Simulation summary

Q: What does r2SCAN give for Ba1 Zn5(100) surface [No. 63] (top layer BaZn, then Zn)?
A: The E_vac − EF is 2.64 eV.

Task: estimate the PBEsol result for a thin film exposing the (11-20) face of Au3 Pt1 (~7 Å thick ({110} of the parent cubic lattice)).
Answer: E_vac − EF 5.11 eV

Q: What does r2SCAN give for the (100) surface of TaW8Mo3 [C2/m] (ending in half a plane of TaMo over WMo)?
A: The E_vac − EF is 3.82 eV.

Q: What does r2SCAN give for Ni3 Pt1(100) surface [No. 123] (top layer half a plane of Ni, then NiPt)?
A: The E_vac − EF is 4.53 eV.

Q: What does PBEsol give for the (110) surface of TiV5Mn4 [P4/mmm] (8.1 Å film)?
A: The E_vac − EF is 4.67 eV.

Task: estimate the r2SCAN result for C1 N1 Zr4(110) surface [No. 109].
Answer: E_vac − EF 3.13 eV

Q: What does HSE06 give for S1 Sb2 Y3(11-20) surface [No. 164] (thickness t = 12.5 Å)?
A: The E_vac − EF is 3.50 eV.

Q: What does r2SCAN give for Pd2 Sn4 Sr3(20-1) surface [No. 12] (top layer Sr, then Pd)?
A: The E_vac − EF is 2.07 eV.

Task: estimate the r2SCAN result for Au2 Sc2 Sn1(201) surface [No. 127].
Answer: E_vac − EF 3.68 eV

Q: What does PBEsol give for Mo4 Ta1 Ti1(100) surface [No. 65] (thickness t = 6.7 Å)?
A: The E_vac − EF is 4.67 eV.

Task: estimate the r²SCAN+rVV10 result for Bi2 La4 Sn1(101) surface [No. 122] (top layer Bi, then La and Bi).
Answer: E_vac − EF 3.62 eV

Task: estimate the r2SCAN result for A15 Mo3Pt(100) surface [No. 223].
Answer: E_vac − EF 4.46 eV